## S3O8 in P1
r²SCAN+rVV10 results
volume of the conventional unit cell: 174.9 Å³
number of atoms in the cell: 11

## Ni6InGaN in P4/nmm
r2SCAN results
volume of the conventional unit cell: 203.4 Å³
number of formula units Z: 2

## scheelite-type MoBaO4
r2SCAN results
volume of the conventional unit cell: 402.3 Å³
number of atoms in the cell: 24
volume per atom: 16.76 Å³

## Bi3YO4Se2 in Amm2, no. 38
HSE03+SOC results
volume of the conventional unit cell: 365.1 Å³
number of atoms in the cell: 20
volume per atom: 18.25 Å³

## CuCsBr3 in C2221, no. 20
PBEsol results
volume of the conventional unit cell (40 atoms): 1182 Å³

## SnZnAs2 in Cm, no. 8
PBEsol results
remark: doubtful: it relaxed to a cell whose proportions differ from the given one's by over 8%
volume of the conventional unit cell: 200.1 Å³
number of formula units Z: 2

## ZrNBr in Pmmn
r²SCAN+D3(BJ) results
volume of the conventional unit cell (Z = 2): 128.9 Å³
volume per atom: 21.48 Å³

## CuCoO5As in C2/c, no. 15
r2SCAN results
volume of the conventional unit cell: 337.0 Å³
number of atoms in the cell: 32

## leningradite (V2Cu3PbO8Cl2)
r2SCAN results
volume of the conventional unit cell (64 atoms): 923.5 Å³
volume per atom: 14.43 Å³

## TiHf2C3 in Immm, no. 71
PBEsol results
volume of the conventional unit cell (12 atoms): 138.0 Å³

## V4SnO12 in C2, no. 5
HSE06 results
volume of the conventional unit cell (Z = 2): 507.6 Å³

## TaNbAsP in Imm2
PBEsol results
volume of the conventional unit cell (8 atoms): 130.3 Å³
volume per atom: 16.29 Å³

## PbBa4O5 in I4, no. 79
SevenNet-0 (machine-learned potential) results
volume of the conventional unit cell (Z = 2): 430.0 Å³
volume per atom: 21.50 Å³

## BaK2SiSe4 in I-42m, no. 121
SG4 results
volume of the conventional unit cell: 526.5 Å³
number of formula units Z: 2

## MgHg3Se2Te2 in Cmm2
PET-MAD-S 1.6 (machine-learned potential) results
volume of the conventional unit cell: 510.0 Å³
number of formula units Z: 2
volume per atom: 31.88 Å³

## AlLaSiO5 in C2/c, no. 15
OFR2 results
volume of the conventional unit cell: 363.9 Å³
number of atoms in the cell: 32